First-principles data

Compound; Symmetry; Case; Theory; Remark; Result
In1 N3 Si1 Sn1; P6_3, #173; -; r2SCAN+rVV10; -; formation energy -0.48 eV/atom
Nb1 Pd9 Sn2; P4/mmm, #123; -; r2SCAN; -; "colour CIELAB (L*) 84; colour CIELAB (a*) -3; colour CIELAB (b*) 6; colour CIELAB (C*) 6"
At1 H4 N1; Imm2, #44; biaxial ε∥ = -2%, (001) plane; N12; -; "lowest optical phonon at the zone centre (negative if imaginary) -79.30 cm⁻¹; mean electronic relative permittivity 3.013; long-wavelength refractive index (mean over directions) 1.736"
Ba4 O1 P1 Sb1; I4mm, #107; -; r2SCAN + SOC; The undoped crystal's own electrons and holes change the coefficient by 10 μV/K or more up to 10¹⁸ per cm³ at 900 K, and the second set's often at heavier doping and lower temperature too. Those values hang on the gap, and on giving electrons and holes the same relaxation time. r2SCAN usually makes a gap too narrow. HSE06 gives these bands a gap of 1.07 eV; "undoped conductivity over relaxation time (a, 600 K) 0.0013 ×10¹⁸ per Ω m s; undoped conductivity over relaxation time (a, 900 K) 0.034 ×10¹⁸ per Ω m s; undoped conductivity over relaxation time (c, 600 K) 0.00028 ×10¹⁸ per Ω m s; undoped conductivity over relaxation time (c, 900 K) 0.0069 ×10¹⁸ per Ω m s"
Cl6 Na1 Sr2 Tl1; R3, #146; scandium on the strontium site (site 2 of 2), 1-in-8 replacement; vdW-DF-C09; -; "net spin moment of the cell 1 μB; largest spin moment on one atom 0.746 μB"
Ba1 K4 S8 V2; Ibam, #72; -; r2SCAN+rVV10; -; "electrons per atom (filled shells, K 3p) 6.0; band centre from the valence band top (filled shells, K 3p) -13.02 eV; electrons per atom (filled shells, Ba 5p) 6.0; band centre from the valence band top (filled shells, Ba 5p) -11.82 eV; electrons per atom (filled shells, V 3d) 3.7; band centre from the valence band top (filled shells, V 3d) -2.32 eV"
Ga1 O4 Sc1 Zn1; Imma, #74; cadmium on the gallium site, 1-in-4 replacement; r2SCAN+rVV10; -; "calculated widest gap near the Fermi level 2.518 eV; calculated gap between filled and empty levels 0.000 eV"
Al1 Mg4 Sn1; P4/mmm, #123; 119Sn Mössbauer spectrum; r2SCAN; -; "isomer shift against CaSnO3 or SnO2 (Sn) 1.85 mm/s; quadrupole splitting (Sn) -0.17 mm/s; field gradient Vzz (Sn) 2.05 ×10²¹ V/m²; field gradient's asymmetry (Sn) 0.00"
Hf1 Mg2 O6 V1; P1, #1; -; r2SCAN+U; -; "other spins edge below the valence band top 1.67 eV; other spins edge above the conduction band bottom 0.75 eV"
CeCuGe2; Cmcm; -; r2SCAN; -; volume 19.6 Å³/atom
Ag1 Mg2 Y3; P4/mmm, #123; -; r2SCAN; -; "wavelength (dip in reflectance) 450 nm; reflectance (dip in reflectance) 47 %"
Br1 Cl2 Ir1; C2/m, #12; -; r2SCAN+rVV10; -; "field gradient Vzz (Br) -48.5 ×10²¹ V/m²; field gradient's asymmetry (Br) 0.32; quadrupole coupling size (Br) 362 MHz; highest NQR line (Br) 184 MHz; field gradient Vzz (Cl) -21.6 ×10²¹ V/m²; field gradient's asymmetry (Cl) 0.43"